Task: estimate the MACE-MPA-0 (machine-learned potential) result for ZrRh₃Ge₂ in #194.
Answer: conventional cell volume (12 atoms) 184.5 Å³ and volume per atom 15.37 Å³

Q: What does r2SCAN give for Ga₂Al₂NSb₃ in #8?
A: The conventional cell volume (Z = 2) is 371.0 Å³.

Task: estimate the WC result for LuCu₄In in #216.
Answer: conventional cell volume (Z = 4) 355.8 Å³

Q: What does PBEsol give for Mg3BN3 in P4/mmm?
A: The conventional cell volume (7 atoms) is 74.66 Å³ and the volume per atom is 10.67 Å³.

Q: What does PET-OMat-S (machine-learned potential) give for FePdSi2 in P21?
A: The conventional cell volume (Z = 2) is 99.84 Å³.

Task: estimate the EAM (force field) result for CoPt₄Ni in #123.
Answer: conventional cell volume (Z = 1) 81.13 Å³ and volume per atom 13.52 Å³

Q: What does WC give for PbSiN2 in I-42d?
A: The conventional cell volume is 216.0 Å³, the number of formula units Z is 4 and the volume per atom is 13.50 Å³.

Task: estimate the r2SCAN result for Co₄Ga₃Pb in #166.
Answer: conventional cell volume (hexagonal axes, 24 atoms) 322.6 Å³ and volume per atom 13.44 Å³

Task: estimate the r2SCAN result for Nb₄WSi₃ in #140.
Answer: conventional cell volume 502.4 Å³ and number of atoms in the cell 32

Q: What does r2SCAN give for Nb11Ru in Immm?
A: The conventional cell volume is 421.2 Å³, the number of atoms in the cell is 24 and the volume per atom is 17.55 Å³.

Task: estimate the LDA result for Cu₇Ag in #225.
Answer: conventional cell volume 372.1 Å³ and number of formula units Z 4

Q: What does PET-OMAD-S (machine-learned potential) give for Y₂PdInGe₄ in #123?
A: The conventional cell volume is 154.7 Å³ and the number of atoms in the cell is 8.

Q: What does PBE give for Li₆Hf₂Se₇ in #15?
A: The conventional cell volume (Z = 4) is 1297 Å³ and the volume per atom is 21.61 Å³.

Task: estimate the r2SCAN result for ScNbAl₆ in #123.
Answer: conventional cell volume 132.8 Å³ and number of formula units Z 1

Q: What does r²SCAN+rVV10 give for Li₄Lu₅Po₆Te₄ in #164?
A: The conventional cell volume is 559.9 Å³ and the number of atoms in the cell is 19.

Q: What does HSE06 give for beta-MgAgSb in P4/nmm?
A: The conventional cell volume (Z = 2) is 133.6 Å³.

Q: What does r2SCAN give for SrCu₃Si in #129?
A: The conventional cell volume is 175.2 Å³ and the number of formula units Z is 2.

Task: estimate the MACE-MPA-0 (machine-learned potential) result for ZrHf₃N₄ in #12.
Answer: conventional cell volume 188.8 Å³, number of formula units Z 2 and volume per atom 11.80 Å³

Q: What does rMS-RPBEl give for Ra₄SbP₃H₄ in #160?
A: The conventional cell volume (hexagonal axes) is 1060 Å³, the number of atoms in the cell is 36 and the volume per atom is 29.44 Å³.

Q: What does MACE-MPA-0+D3(BJ) (machine-learned potential) give for Mg₃Zn₄CdS₂Se₂Te₄ in #1?
A: The conventional cell volume is 426.5 Å³ and the number of formula units Z is 1.

Q: What does r2SCAN give for AcAuAl2 in Cmcm?
A: The conventional cell volume is 379.2 Å³ and the number of formula units Z is 4.

Q: What does HSE03 give for Nb₃TiCN₂ in #71?
A: The conventional cell volume is 164.3 Å³ and the number of atoms in the cell is 14.

Q: What does LDA give for MgAg5Al4 in P4/mmm (remark: doubtful: it relaxed to a cell whose proportions differ from the given one's by over 8%)?
A: The conventional cell volume is 157.8 Å³ and the number of atoms in the cell is 10.

Task: estimate the PET-OMat-S (machine-learned potential) result for TiSi3O8 in C222.
Answer: conventional cell volume (Z = 2) 229.0 Å³